First-principles data

crystal	symmetry	system	method	remark	result	experimental value
cubic CoSrY₃	Pm3̄m, no. 221	-	r²SCAN with spin–orbit coupling	-	m_L(Co) with spins along the a direction 0.036 Bohr magnetons	-
triclinic C₂H₆N₁₀O₂	P1̄, no. 2	-	HLE16	doubtful	directional harmonic mean hole mass ⟨1/m_h*⟩⁻¹ 7.419 m_0	-
monoclinic Ba₂Bi₂O₅	P2₁/c, no. 14	Sn_Bi, at the chemical potential limit most favorable to the defect	r²SCAN with HSE06 band edges	-	defect formation energy at mid-gap 1.08 eV	-
cubic AlCoGaRh	F4̄3m, no. 216	-	r2SCAN meta-GGA	-	logarithmic volume derivative of the magnetic moment 2.30; B 186 GPa	-
monoclinic Mo₅Nb₅W₂	C2/m, no. 12	-	r2SCAN meta-GGA	-	unscreened plasma energy of the conduction electrons 6.81 eV; lowest unscreened intraband plasma energy over electric-field directions 6.67 eV; first (lowest) plasmon energy 10.88 eV; plasmonic figure of merit −ε′/ε″ at 633 nm 0.11; solar absorptance of an opaque sample 32 %; fraction of daylight transmitted by a 10-nm-thick film 16 %	-
tetragonal OPTiY	P4/nmm, no. 129	-	r2SCAN meta-GGA	-	formation energy per atom -2.33 eV/atom	-
monoclinic AsBiSe₃	P2₁/m, no. 11	-	DFT (PBEsol)	-	directional harmonic mean hole mass ⟨1/m_h*⟩⁻¹ 0.522 m_0	-
BaFeSi4O10	P4/ncc	-	r²SCAN+U	-	band gap pressure coefficient 9.9 meV/GPa; computed volumetric deformation potential of the energy gap -0.83 eV; logarithmic volume derivative of the magnetic moment -0.01; B 83.4 GPa	bulk modulus = 62 GPa (gillespite I (tetragonal), single crystal, isothermal, static compression)
hexagonal CrSiTi	P6̄2m, no. 189	-	r2SCAN meta-GGA	-	N_3d(E_F) of Ti in states/(eV·Ti atom) 0.32; N_3d(E_F) of Cr in states/(eV·Cr atom) 0.56; N_3p(E_F) of Si in states/(eV·Si atom) 0.051	-
orthorhombic AsIn₅O₂P₂S	Pmm2, no. 25	-	r2SCAN meta-GGA	doubtful: differences from other cells or methods may come from unequal k-meshes, smearings or other settings	maximum zone-centre phonon frequency ω_max of the modelled cell 516.0 cm⁻¹	-
C6H14N4O2	C2/c	-	r²SCAN+rVV10	-	elastic modulus c11 24.0 GPa; elastic modulus c12 37.2 GPa; elastic modulus c13 6.2 GPa; elastic modulus c22 107 GPa; elastic modulus c23 -1.8 GPa; elastic modulus c33 55.5 GPa	-
KHfSe2F	P21/m	-	r²SCAN with spin–orbit coupling	-	VB spin splitting 0.00 meV; VB spin-splitting coefficient α 0.00 eV Å; spin splitting of the conduction band 0.00 meV; SOC-induced spin-splitting parameter α (conduction band) 0.00 eV Å	-
monoclinic Br₅RhSr₄	C2/m, no. 12	-	r²SCAN+rVV10 shifted to the HSE06 gap	-	computed onset energy in excess of the band gap E_g 0.00 eV; direct absorption onset at α = 10 μm⁻¹ 1.41 eV; photovoltaic efficiency limit of a 0.5 μm film from direct optical transitions 33.6 %	-
Bi2O2Se	I4/mmm	+3% biaxial strain in the (100) plane	r2SCAN meta-GGA	-	strain-induced change in total energy 14.81 meV atom⁻¹; average of the two in-plane principal stresses (tension taken as positive) 4.110 GPa	-
La3BiO	Pm-3m	(100) surface	r²SCAN+rVV10	-	surface energy per unit area 0.84 J/m2	-
monoclinic Pu₂Rb₃Te₆Y	C2/m, no. 12	-	r²SCAN+rVV10	-	energy above the convex hull 0.0 meV atom⁻¹; E_coh 3.96 eV/atom; density 5.82 g cm⁻³; formation energy per atom including spin-orbit coupling -1.503 eV/atom	-